Computed values

Within LDA, PdAgBr6 [No. 12] is found to have a conventional cell volume (16 atoms) of 406.4 Å³.
Within r²SCAN, Zn2OTe [No. 122] is found to have a conventional cell volume of 295.7 Å³ and a number of formula units Z of 4.
Within HSE06+D3, Ga2SeS [No. 10] is found to have a conventional cell volume of 188.5 Å³ and a number of formula units Z of 2.
Within MACE-MPA-0 (machine-learned potential), Mg2Ni4AsP3 [No. 38] is found to have a conventional cell volume of 281.2 Å³ and a number of formula units Z of 2.